First-principles data

* KLi3TiO4 [P-1]: r²SCAN, quasi-harmonic to first order r²SCAN orientation-averaged coefficient of linear thermal expansion at 300 K 18.6 ×10⁻⁶ K⁻¹, average Grüneisen parameter at 300 K (r2SCAN) 1.32, αV BT (300 K, r²SCAN) 3.51 MPa/K
* cubic MgGd3O [Pm-3m]: r²SCAN, quasi-harmonic to first order r²SCAN orientation-averaged coefficient of linear thermal expansion at 300 K 12.9 ×10⁻⁶ K⁻¹, mean linear CTE (300–1000 K, r2SCAN) 13.85 ×10⁻⁶ K⁻¹, average Grüneisen parameter at 300 K (r2SCAN) 1.47, αV BT (300 K, r²SCAN) 2.50 MPa/K